{"compound": "HfPtTe4", "space_group": "C2/m", "method": "vdW-DF-cx", "formation energy [eV/atom]": -0.46}
{"compound": "ordered Mg0.5Cd0.5S", "space_group": "P4/mmm", "method": "DFT-PBEsol", "lowest optical phonon at the zone centre (negative if imaginary) [cm⁻¹]": 76.71}
{"compound": "MnIn2GeO6", "space_group": "R3", "method": "r2SCAN+U", "nearest neighbours (Ge–O) [Å]": 1.89, "nearest neighbours (Mn–O) [Å]": 2.08, "nearest neighbours (In–O) [Å]": 2.11}
{"compound": "Cr2VTe3(11-20) surface", "space_group": "P63/mcm", "method": "r2SCAN+rVV10", "surface energy [J/m2]": 0.75}
{"compound": "BaSrGe", "space_group": "Pnma", "system": "temperature: 300, mass of: Ba, mass: 226.0", "method": "Boltzmann equation in r2SCAN, with Ba's mass set to 226", "share of the lattice thermal conductivity that is tunnelling between modes at 300 K by the Boltzmann equation in r2SCAN, with one element's mass changed [%]": 12.02, "share of the heat-carrying phonons' scattering that is by four-phonon collisions at 300 K by the Boltzmann equation in r2SCAN, with one element's mass changed [%]": 13.9, "free path beyond which half of the heat is carried at 300 K by the Boltzmann equation in r2SCAN, with one element's mass changed [nm]": 12.7, "lattice thermal conductivity along a at 300 K by the Boltzmann equation in r2SCAN, with one element's mass changed [W/(m K)]": 0.75, "lattice thermal conductivity along b at 300 K by the Boltzmann equation in r2SCAN, with one element's mass changed [W/(m K)]": 0.96, "lattice thermal conductivity along c at 300 K by the Boltzmann equation in r2SCAN, with one element's mass changed [W/(m K)]": 0.91}
{"compound": "BaIn2As2", "space_group": "P2/m", "method": "r2SCAN+SOC", "remark": "The undoped crystal's own electrons and holes change the coefficient by 10 μV/K or more up to 10¹⁸ per cm³ at 600 K and up to 10¹⁹ at 900 K, and the second set's often at heavier doping and lower temperature too. Those values hang on the gap, and on giving electrons and holes the same relaxation time. r2SCAN usually makes a gap too narrow. HSE06 gives these bands a gap of 0.67 eV", "undoped conductivity over relaxation time (best conducting, 300 K) [×10¹⁸ per Ω m s]": 0.00010, "undoped conductivity over relaxation time (best conducting, 600 K) [×10¹⁸ per Ω m s]": 0.032, "undoped conductivity over relaxation time (best conducting, 900 K) [×10¹⁸ per Ω m s]": 0.26, "undoped conductivity over relaxation time (second, 300 K) [×10¹⁸ per Ω m s]": 7.6e-05, "undoped conductivity over relaxation time (second, 600 K) [×10¹⁸ per Ω m s]": 0.027, "undoped conductivity over relaxation time (second, 900 K) [×10¹⁸ per Ω m s]": 0.24}
{"compound": "NbInO2", "space_group": "R-3m", "system": "on the lattice of VInO2", "method": "DFT-r2SCAN", "lowest optical phonon at the zone centre (negative if imaginary) [cm⁻¹]": -28.16}
{"compound": "Pd3Bi2Se2", "space_group": "C2/m", "system": "electrons", "method": "r2SCAN+SOC", "remark": "The undoped crystal's own electrons and holes change the coefficient by 10 μV/K or more up to 10²¹ per cm³ at 300 K, up to 10²¹ at 600 K and up to 10²¹ at 900 K, and the second set's often at heavier doping and lower temperature too. Those values hang on the overlap, and on giving electrons and holes the same relaxation time. r2SCAN can close a real gap. HSE06 gives these bands no gap", "highest power factor over relaxation time (300 K) [×10¹⁰ W/(m K² s)]": 0.66, "highest power factor over relaxation time (600 K) [×10¹⁰ W/(m K² s)]": 1.8, "highest power factor over relaxation time (900 K) [×10¹⁰ W/(m K² s)]": 2.7}